Computed values

TaSn2Sb3O12 (P1, No. 1)
functional: DFT (PBEsol)
longitudinal speed of sound in a polycrystal: 5.248 km/s
transverse speed of sound in a polycrystal: 3.072 km/s
elastic Debye temperature: 433.0 K